Calculated properties

| Crystal | Space group | Theory | Result |
|---|---|---|---|
| DyUSe4 | C2/m | r²SCAN+rVV10 | cell volume V 357.2 Å³; number of atoms in the cell 12 |
| Th4VS5 | R-3m | DFT-r2SCAN | unit cell volume (hexagonal axes) 655.8 Å³; number of atoms in the cell 30; volume per atom 21.86 Å³ |
| La2HfO5 | C2/c | DFT-PBE | unit cell volume 494.7 Å³; number of formula units Z 4; volume per atom 15.46 Å³ |
| BaSrCu2As2 | P-3m1 | MACE-MPA-0 (machine-learned potential) | volume of the unit cell 145.2 Å³; number of formula units Z 1 |
| Mg3Al | Fmmm | DFT (LDA) | unit cell volume 328.3 Å³; number of formula units Z 4; volume per atom 20.52 Å³ |
| In2AlGaS2Se2 | Pm | PET-MAD-S 1.6+D3(BJ) (machine-learned potential) | volume of the unit cell 202.8 Å³; number of formula units Z 1 |
| Hf2Zr2P | P-3m1 | DFT-r2SCAN | unit-cell volume 107.8 Å³; number of formula units Z 1; volume per atom 21.55 Å³ |
| LuY2ScCl6 | Cm | r²SCAN+rVV10 | cell volume V (20 atoms) 489.8 Å³ |
| Sr2RuH6 | Fm-3m | optB88-vdW | unit cell volume (36 atoms) 437.1 Å³; volume per atom 12.14 Å³ |
| InGa3Sb4 | Cm | PET-OMat-S (machine-learned potential) | unit cell volume 505.7 Å³; number of atoms in the cell 16 |
| YMoN2 | Pnma | DFT-r2SCAN | conventional cell volume (16 atoms) 191.8 Å³ |
| NbMoN2 | Imm2 | DFT-PBEsol | unit cell volume (16 atoms) 164.2 Å³ |
| NaCaScF6 | P312 | DFT-r2SCAN | cell volume V 127.1 Å³; number of atoms in the cell 9 |
| TiFeRh2 | Fm-3m | DFT-r2SCAN | cell volume V 222.9 Å³; number of atoms in the cell 16 |
| Mg4CdZnNiO7 | R3m | r²SCAN+U | volume of the unit cell (hexagonal axes, Z = 3) 414.1 Å³ |
| LiAuBr2 | R-3m | DFT-PBEsol | unit-cell volume (hexagonal axes) 261.6 Å³; number of atoms in the cell 12 |
| LiAlZr2O6 | P4/mmm | DFT-PBE | cell volume V 134.7 Å³; number of formula units Z 1 |
| ZrTiTe4 | C2/m | DFT (LDA) | cell volume 324.6 Å³; number of formula units Z 2 |
| AlIn2Ga2P5 | I-4m2 | GFN1-xTB (tight binding) | unit cell volume (20 atoms) 470.8 Å³; volume per atom 23.54 Å³ |
| LiMgHgSb | F-43m | DFT-PBEsol | unit cell volume 339.7 Å³; number of atoms in the cell 16 |
| SrYAu2Zn2 | P-3m1 | r²SCAN+SOC | unit cell volume (Z = 1) 136.3 Å³ |
| Au3CuSn4 | P2/m | DFT-PBEsol | unit cell volume (Z = 1) 172.0 Å³ |
| Li2PbGeCl6 | R3 | vdW-DF3-opt2 | unit cell volume (hexagonal axes) 701.9 Å³; number of atoms in the cell 30 |
| In2NP | P3m1 | DFT-r2SCAN | conventional cell volume 162.6 Å³; number of atoms in the cell 8 |